Calculated properties

## Ni2GaS3 in Cc, neutral Ga-on-Ni antisite (site 2 of 2), 36-atom cell, from the pure elements
rMS-RPBEl results
remark: doubtful: it includes the strain energy of another functional's geometry
E_f: -0.54 eV

## BaPd4SnP2 (barium palladium tin phosphide) in P4/mmm, #123, neutral Pd-on-Sn antisite defect (Pd(Sn)), supercell size: 32 atoms, reference: pure elements
optB88-vdW results
remark: doubtful: it includes the strain energy of another functional's geometry
E_f: 1.07 eV